When ScTaO4 [Cmc21] is calculated with SevenNet-l3i5 (machine-learned potential), the volume of the unit cell (Z = 4) is 314.4 Å³ and the volume per atom is 13.10 Å³.

We ran DFT-PBE on KW3O9 [P6mm] and found that its unit cell volume (Z = 1) is 185.5 Å³.